formula & symmetry & case & method & HSE06-BTE ratio of four-phonon to total scattering for heat-conducting modes at T = 300 K [%] & κ-weighted median phonon MFP (HSE06, BTE, 300 K) [nm] \\
\hline
perovskite scandium chromite & - & temperature: 300 & HSE & 16.5 & 19.0 \\
As2 Mo1 Te2 & P3m1 & temperature: 300 & HSE06+D3 & 7.7 & 34.3 \\